r2SCAN+rVV10 gives Cs2ReIBr5 (I4mm) a Re NQCC (absolute value) of 54.3 MHz, a maximum rhenium nuclear quadrupole resonance (NQR) frequency of 16.3 MHz, a principal component of the electric field gradient at the iodine site of 50.7 ×10²¹ V/m², an I quadrupolar asymmetry parameter ηQ of 0.00, an I NQCC (absolute value) of 843 MHz and a maximum iodine nuclear quadrupole resonance (NQR) frequency of 253 MHz.